Simulation summary

NiCu7 (Fm-3m)
functional: PBEsol+DMFT at 600 K with a fixed double counting
magnetic-ion character at the poorer band edge in DMFT, set to 0 if gapless or if a wide band determines the gap: 0.00 %
electronic heat capacity coefficient by DMFT: 7.12 mJ/(mol K²)

Sr<sub>6</sub>Ni (Cmcm, #63), double counting: fixed, bands: pbesol, kelvin: 600
functional: PBEsol+DMFT at 600 K with a fixed double counting
magnetic-ion character at the poorer band edge in DMFT, set to 0 if gapless or if a wide band determines the gap: 0.00 %
electronic heat capacity coefficient by DMFT: 18.69 mJ/(mol K²)

Mn<sub>2</sub>FeNiB<sub>4</sub> (Pmma, #51), double counting: fixed, bands: r2scan, kelvin: 600
functional: r²SCAN+DMFT at 600 K with a fixed double counting
magnetic-ion character at the poorer band edge in DMFT, set to 0 if gapless or if a wide band determines the gap: 0.00 %
electronic heat capacity coefficient by DMFT: 66.4 mJ/(mol K²)

CrFe<sub>7</sub>Be<sub>15</sub>Si (R3m, #160), double counting: fixed, bands: r2scan, kelvin: 600
functional: r²SCAN+DMFT at 600 K with a fixed double counting
magnetic-ion character at the poorer band edge in DMFT, set to 0 if gapless or if a wide band determines the gap: 0.00 %
electronic heat capacity coefficient by DMFT: 110 mJ/(mol K²)

Ti<sub>2</sub>VC<sub>3</sub> (Immm, #71)
functional: PBEsol+DMFT at 600 K with a fixed double counting
magnetic-ion character at the poorer band edge in DMFT, set to 0 if gapless or if a wide band determines the gap: 0.00 %
electronic heat capacity coefficient by DMFT: 5.58 mJ/(mol K²)

InTi<sub>4</sub>N<sub>3</sub> (P6<sub>3</sub>/mmc, #194)
functional: r²SCAN+DMFT at 600 K with a fixed double counting
magnetic-ion character at the poorer band edge in DMFT, set to 0 if gapless or if a wide band determines the gap: 0.00 %
electronic heat capacity coefficient by DMFT: 4.72 mJ/(mol K²)

LiCr<sub>2</sub>AlSi<sub>2</sub> (P4mm, #99), double counting: fixed, bands: r2scan, kelvin: 600
functional: r²SCAN+DMFT at 600 K with a fixed double counting
magnetic-ion character at the poorer band edge in DMFT, set to 0 if gapless or if a wide band determines the gap: 0.00 %
electronic heat capacity coefficient by DMFT: 38.4 mJ/(mol K²)

V<sub>2</sub>TcCo<sub>3</sub>Si<sub>2</sub> (Pn-3m, #224), double counting: fixed, bands: pbesol, kelvin: 600
functional: PBEsol+DMFT at 600 K with a fixed double counting
magnetic-ion character at the poorer band edge in DMFT, set to 0 if gapless or if a wide band determines the gap: 0.00 %
electronic heat capacity coefficient by DMFT: 49.6 mJ/(mol K²)

Ni3Pd5 (P4/mmm), double counting: fixed, bands: r2scan, kelvin: 600
functional: r²SCAN+DMFT at 600 K with a fixed double counting
magnetic-ion character at the poorer band edge in DMFT, set to 0 if gapless or if a wide band determines the gap: 0.00 %
electronic heat capacity coefficient by DMFT: 88.8 mJ/(mol K²)

Y<sub>3</sub>RhGe<sub>2</sub> (Pnma, #62)
functional: PBEsol+DMFT at 600 K with a fixed double counting
magnetic-ion character at the poorer band edge in DMFT, set to 0 if gapless or if a wide band determines the gap: 0.00 %
electronic heat capacity coefficient by DMFT: 9.84 mJ/(mol K²)

Ti<sub>4</sub>Ta<sub>2</sub>C<sub>5</sub> (C2/m, #12)
functional: PBEsol+DMFT at 600 K with a fixed double counting
magnetic-ion character at the poorer band edge in DMFT, set to 0 if gapless or if a wide band determines the gap: 0.00 %
electronic heat capacity coefficient by DMFT: 9.1 mJ/(mol K²)

HfFeAlH (C2/m, #12), double counting: fixed, bands: r2scan, kelvin: 600
functional: r²SCAN+DMFT at 600 K with a fixed double counting
magnetic-ion character at the poorer band edge in DMFT, set to 0 if gapless or if a wide band determines the gap: 0.00 %
electronic heat capacity coefficient by DMFT: 25.2 mJ/(mol K²)